Compound, Space group, Case, Theory, Remark, Result
GePd2SiTi2, "R3m, no. 160", "+2.4% (0001) biaxial strain, out-of-plane dimension fixed", HSE06, -, calculated smallest direct gap 1.556 eV
Ga2SY6, "P2_1/c, no. 14", -, r²SCAN, -, magnitude of e²qQ/h at the S site 2.81 MHz; position of the highest-frequency peak in the sulfur NQR spectrum 1.51 MHz
HfZr3C4, Pm-3m, -, "Eliashberg theory (on r²SCAN's linear response, with PBEsol's spin-orbit correction)", -, "electronic heat capacity coefficient calculated with r2SCAN, after any correction for spin-orbit interaction 2.25 mJ/(mol K²); anisotropic Eliashberg T_c (r2SCAN, with any spin-orbit correction) 0.0 K; electron-phonon mass enhancement parameter λ 0.17; superconducting critical temperature T_c from the isotropic Eliashberg equations 0.0 K; λ⟨ω²⟩ (r2SCAN, with any SOC correction) 437 meV²; α²F-weighted log-average phonon energy from r2SCAN, including any correction for SOC 41.1 meV"
Pt3SSe4Te, "P3m1, no. 156", -, MS0, -, DOS within ~0.2 eV of E_F 0.192 states/eV per atom
FeGaSc, "Imma, no. 74", -, r²SCAN, -, 44 component of the elastic stiffness tensor in Voigt notation 65.3 GPa; 55 component of the elastic stiffness tensor in Voigt notation 66.3 GPa; 66 component of the elastic stiffness tensor in Voigt notation 52.5 GPa
Al2BGa4P7, "R3m, no. 160", -, r²SCAN, -, "lowest zone-center optical phonon frequency (negative if imaginary) 51.39 cm⁻¹; lattice thermal conductivity (κ_xx + κ_yy + κ_zz)/3 at 300 K 15.57 W/mK; κ_L (⊥ c, 300 K) 16.73 W/mK; average lattice thermal conductivity of the isotopically pure crystal at 300 K 15.81 W/mK"
CSY2, "P6_3/mmc, no. 194", "(11-20) slab, 5.5 Å slab", r²SCAN, -, surface ionisation energy 3.26 eV
VNi5Zn2, I4/mmm, -, r²SCAN, -, 11 component of the elastic stiffness tensor in Voigt notation 282 GPa; 12 component of the elastic stiffness tensor in Voigt notation 148 GPa; 13 component of the elastic stiffness tensor in Voigt notation 168 GPa; 33 component of the elastic stiffness tensor in Voigt notation 259 GPa; 44 component of the elastic stiffness tensor in Voigt notation 134 GPa; 66 component of the elastic stiffness tensor in Voigt notation 132 GPa
CoW, "P6_3/mmc, no. 194", -, PBEsol, -, compression modulus 316 GPa
Pd2CuZn3Al3, P-62m, -, r²SCAN, -, Pd-site V_zz -1.70 ×10²¹ V/m²; electric field gradient asymmetry η at the palladium nucleus 0.00; magnitude of e²qQ/h at the Pd site 27.1 MHz; position of the highest-frequency peak in the palladium NQR spectrum 8.14 MHz; Cu-site V_zz 2.30 ×10²¹ V/m²; electric field gradient asymmetry η at the copper nucleus 0.00
Ga2NSb, "Pmc2_1, no. 26", -, r²SCAN, -, longest Sb bond length in the first coordination shell 2.685 Å
GdO4V, "P2/c, no. 13", same cell size and shape as GdTaO4, r²SCAN, -, net magnetization 1.17 μB per atom
Sc2Th, "R-3m, no. 166", -, r²SCAN, -, average Bader charge of Th -1.38 e; average Bader charge of Sc 0.69 e
PaTe3, "P2_1/m, no. 11", -, r²SCAN+rVV10, -, nearest-neighbour Te–Te distance 3.00 Å; nearest-neighbour Pa–Te distance 3.10 Å
"magnesium selenide/indium phosphide heterojunction, coherently strained to (110)-oriented AlP0.5Sb0.5", -, -, HSE06 + SOC, this method failed a lab check: barrier for electrons, conduction band step from MgSe to InP -0.697 eV
MgLaAg2Ga2, P-3m1, -, r²SCAN, -, lowest zone-center optical phonon frequency (negative if imaginary) 65.15 cm⁻¹
O9Te4, "R-3, no. 148", electron transport, r²SCAN + SOC, -, maximum S²σ/τ at 300 K 4.7 ×10¹⁰ W/(m K² s); maximum S²σ/τ at 600 K 12 ×10¹⁰ W/(m K² s); maximum S²σ/τ at 900 K 17 ×10¹⁰ W/(m K² s)
Zr4InC2S, P-6m2, -, r²SCAN, -, σ_abs/V for a small spherical nanoparticle in water at λ = 400–700 nm 16 μm²/μm³; σ_abs/V for a small spherical nanoparticle in water at λ = 700–1350 nm 5.6 μm²/μm³
CdCl6Cs3K, "R-3c, no. 167", -, r²SCAN+rVV10, -, formation energy per atom -2.13 eV atom⁻¹
L21 HfRu2Sn, -, -, AM05, -, volume per atom 16.1 Å³ per atom
Au3Al2, Pnma, -, r²SCAN, -, CIELAB lightness 86; a* 1; CIELAB b* 0.00; C* 1
AlGaN2(0001) covered by Ni2In, -, -, r²SCAN with HSE06 band edges, this method failed its lab check, barrier height Φ_Bn 1.07 eV; barrier height Φ_Bp 3.11 eV
KTlCdF4, I4mm, -, r²SCAN + SOC, -, VB spin splitting 1 meV; energy separation of the spin-split conduction bands 45 meV
VW2B2, P4/mbm, -, r²SCAN, -, free-carrier plasma frequency 4.73 eV; rms Fermi velocity ⟨v_F²⟩^(1/2) 4.81 ×10⁵ m/s; product of electrical resistivity ρ and carrier mean free path λ 11.5 ×10⁻¹⁶ Ω m²; lowest free-carrier plasma energy 3.45 eV; largest principal value of ω_p 5.26 eV; ρλ product along the best axis 9.66 ×10⁻¹⁶ Ω m²